Computed values

Crystal & Theory & Volume of the unit cell [Å³] & Number of atoms in the cell & Volume per atom [Å³] \\
\hline
half-Heusler SnPtTi & vdW-DF3-opt2 & 236.9 & 12 & 19.74 \\